Calculated properties

Calculations on amorphous W58Al21Zr21 with r2SCAN (remark: a learned potential made the glass) yield a vibrational entropy at 300 K of 4.14 k_B per atom and a zero-point energy of 31.5 meV/atom. With PBEsol+DMFT, we obtain for Zn3Ti2Hf (P4/mmm) an electronic heat capacity coefficient γ of 3.804 mJ/(mol K²). With r2SCAN, we obtain for MgRuRhSn (F-43m) an energy above hull of 0.0 meV/atom, a cohesive energy of 4.62 eV/atom, a states at Fermi level of 0.30 per eV per atom, an unenhanced Sommerfeld coefficient of 2.84 mJ/(mol K²), a density of 9.32 g/cm³ and a formation energy with spin-orbit coupling of -0.434 eV/atom. With r2SCAN, we obtain for La2CuAgSi2 (P-6m2) an energy above hull of 26 meV/atom, a cohesive energy of 4.62 eV/atom, a states at Fermi level of 0.26 per eV per atom, an unenhanced Sommerfeld coefficient of 3.72 mJ/(mol K²) and a density of 6.18 g/cm³. With PBEsol+DMFT, we obtain for Ga2ZnCo9 (P4/mmm) ((001) in-plane biaxial strain of -1.5%) an electronic heat capacity coefficient γ of 150.4 mJ/(mol K²). Calculations on Lu5Si3 (P6_3/mcm) with r2SCAN yield an energy above hull of 0.0 meV/atom, a cohesive energy of 5.22 eV/atom, a states at Fermi level of 0.46 per eV per atom, an unenhanced Sommerfeld coefficient of 8.64 mJ/(mol K²) and a density of 8.95 g/cm³. Experimentally, Lu5Si3 (P63/mcm) has a density of 8.884 g/cm³ (X-ray). With r2SCAN, harmonic, we obtain for SnTiCa2Si2O10 (P-1) (element: Ca) a ratio of the lowest phonon gap's upper edge to its lower (1 if there is no gap) by r2SCAN of 1.15, a zero-point energy by r2SCAN of 80.3 meV per atom, a vibrational entropy at 298 K by r2SCAN of 267 J/(mol K), a mean frequency of Ca's vibrations by r2SCAN of 197 cm⁻¹, a mean force constant of Ca by r2SCAN of 122 N/m and a root-mean-square displacement of Ca along one axis at 0 K by r2SCAN of 0.0556 Å. Calculations on Ni4Au3 (C2/m) with PBEsol+DMFT yield an electronic heat capacity coefficient γ of 87.01 mJ/(mol K²). With r2SCAN, we obtain for Ni2LaAsN (Cmcm) an energy above hull of 0.0 meV/atom, a cohesive energy of 5.01 eV/atom, a states at Fermi level of 0.70 per eV per atom, an unenhanced Sommerfeld coefficient of 8.30 mJ/(mol K²) and a density of 7.87 g/cm³. With r2SCAN+rVV10, we obtain for amorphous 49.5Al2O3–37.4B2O3–13.1SiO2 (mol%) (remark: a learned potential made the glass) a vibrational entropy at 300 K of 1.54 k_B per atom and a zero-point energy of 108 meV/atom. Calculations on NiCoRuW (Pmmm) ((001) in-plane biaxial strain of +1%) with PBEsol+DMFT yield an electronic heat capacity coefficient γ of 17.496 mJ/(mol K²). Calculations on defect chalcopyrite Ga2MnS4 with r2SCAN yield an isochoric heat capacity (50 K) of 39.9 J/(mol K), an isochoric heat capacity (100 K) of 86.1 J/(mol K), an isochoric heat capacity (200 K) of 137.9 J/(mol K), an isochoric heat capacity (298 K) of 155.4 J/(mol K), an isochoric heat capacity (600 K) of 169.4 J/(mol K) and an isochoric heat capacity (1000 K) of 172.9 J/(mol K). Calculations on GaCaSb2 (Pbam) with PET-MAD, harmonic, at constant volume, on a structure that the potential relaxed and DFT didn't yield a harmonic heat capacity at 298 K by a learned potential of 96.4 J/(mol K). Calculations on Mo2Ru3Nb4 (P-3m1) with PBEsol+DMFT yield an electronic heat capacity coefficient γ of 30.447 mJ/(mol K²). Calculations on AlInZnSe4 (I-4) with r2SCAN+rVV10 yield an isochoric heat capacity (50 K) of 59.5 J/(mol K), an isochoric heat capacity (100 K) of 110.6 J/(mol K), an isochoric heat capacity (200 K) of 150.5 J/(mol K), an isochoric heat capacity (298 K) of 162.4 J/(mol K), an isochoric heat capacity (600 K) of 171.5 J/(mol K) and an isochoric heat capacity (1000 K) of 173.6 J/(mol K). Calculations on Al3Tb2Ge4 (Cmce) with r2SCAN yield an energy above hull of 55 meV/atom, a states at Fermi level of 0.23 per eV per atom, an unenhanced Sommerfeld coefficient of 4.77 mJ/(mol K²) and a density of 6.61 g/cm³.